AuSbAs in P3m1 by rev-vdW-DF2 => cell volume per atom 22.8 Å^3/atom
Pt3In on GaN(0001) by DFT (r2SCAN) => energy per unit interface area 0.59 J m-2
SnF4 (tin(IV) fluoride) in I4/mmm by r²SCAN+rVV10 => specific heat cv at 298 K 0.527 kJ/(kg K)
Al3 As5 B1 Ga1 in R3m, +1.5% biaxial strain parallel to (0001) by DFT (r2SCAN) => lowest zone-center optical phonon frequency (negative if imaginary) 51.20 cm-1